1. orthorhombic Pd3Ni3Sn2 (Pmmm, orthorhombic): r2SCAN+rVV10 density of states within about 0.4 eV of the Fermi level 0.670 states/eV per atom
2. tetragonal Si2BP (I-42d, tetragonal), (112) surface, terminated by Si over Si and BP, from the bulk band edges: r2SCAN surface ionization energy 5.32 eV